Computed values

monoclinic CSi3O8 (C2) by DFT (PBE) -> cell volume V 294.0 Å³, number of formula units Z 2
rhombohedral RbIBr2 (R-3m) by HSE06 hybrid DFT -> cell volume V (hexagonal axes, Z = 3) 668.2 Å³, volume per atom 55.68 Å³
monoclinic SnCdLi2Te3Se (Cm) by DFT (PBEsol) -> cell volume V 482.2 Å³, number of formula units Z 2
orthorhombic AgLiO2 (Pmna) by rev-vdW-DF2+U -> cell volume V 93.18 Å³, number of formula units Z 2